According to PET-OMat-S+D3(BJ) (machine-learned potential), ordered GaTe₀.₅S₀.₅ (R3m) has a conventional cell volume (hexagonal axes, 12 atoms) of 308.7 Å³. According to PET-OMAD-S (machine-learned potential), 3R-InCuO₂ has a conventional cell volume (hexagonal axes) of 163.8 Å³ and a number of atoms in the cell of 12. At the r2SCAN+rVV10 level, PtV₂Se₆ (C2/m) shows a cell volume of 374.4 Å³ and a number of formula units Z of 2. At the PBEsol level, MgZnSe2 (R3m) shows a conventional cell volume (hexagonal axes) of 291.1 Å³ and a number of formula units Z of 3. At the PBEsol level, MgTaPt₂ (Pmm2) shows a volume of the conventional unit cell of 63.50 Å³, a number of formula units Z of 1 and a volume per atom of 15.88 Å³. According to r2SCAN, Ti₃Nb₇B₂₀ (Pmmm) has a conventional cell volume (Z = 1) of 270.6 Å³ and a volume per atom of 9.020 Å³. At the GAM level, NiSiP₂ (P4̄m2) shows a cell volume V (Z = 1) of 67.25 Å³. According to r2SCAN, LaCuSnS₃ (P2₁/m) (remark: doubtful: it relaxed to a cell whose proportions differ from the given one's by over 8%) has a unit cell volume (12 atoms) of 297.3 Å³ and a volume per atom of 24.78 Å³. At the r2SCAN level, sodium tetrafluoroberyllate (Na₂BeF₄) (Fd3̄m) shows a cell volume (56 atoms) of 603.1 Å³. At the r2SCAN level, BaGa₃In (I4mm) shows a unit cell volume of 245.2 Å³ and a number of atoms in the cell of 10. At the r2SCAN level, W3Ni3BP2 (P-6) shows a cell volume (9 atoms) of 104.0 Å³. According to PBEsol, Ag₂AuNTe₄ (P4̄2₁m) has a unit-cell volume (Z = 2) of 414.0 Å³ and a volume per atom of 25.87 Å³. According to PBEsol, CsLuInF₇ (Amm2) has a unit cell volume (Z = 2) of 325.6 Å³. According to r2SCAN, rock-salt niobium carbide has a unit cell volume (Z = 4) of 90.08 Å³. At the r2SCAN level, ZnAlPS (Pca2₁) shows a unit cell volume of 320.5 Å³ and a number of formula units Z of 4. According to r2SCAN, Pt₂NiAg₃ (C2/m) has a unit-cell volume of 183.4 Å³, a number of formula units Z of 2 and a volume per atom of 15.28 Å³. According to HSEsol, K₂CuSb (Cmcm) has a volume of the unit cell (Z = 4) of 508.8 Å³. According to r2SCAN+rVV10, Cs₂NaSe₂ (C2/m) has a conventional cell volume (20 atoms) of 731.4 Å³. According to r2SCAN, half-Heusler LuPdSb has a volume of the conventional unit cell of 272.5 Å³ and a number of formula units Z of 4. According to r2SCAN, Ba₂TiPbO₆ (P4/mmm) has a volume of the unit cell (Z = 1) of 142.2 Å³. At the PBEsol level, Mo₂RhCu (P4mm) shows a volume of the unit cell (Z = 1) of 56.08 Å³. At the EAM (force field) level, Al₄Co (P1̄) shows a cell volume V of 77.14 Å³ and a number of atoms in the cell of 5. At the HISS level, 211 MAX phase vanadium aluminum carbide shows a volume of the unit cell of 91.00 Å³, a number of formula units Z of 2 and a volume per atom of 11.38 Å³. At the PET-OMat-S (machine-learned potential) level, Sr2MnNbO6 (Fm-3m) shows a volume of the unit cell of 518.2 Å³, a number of atoms in the cell of 40 and a volume per atom of 12.96 Å³.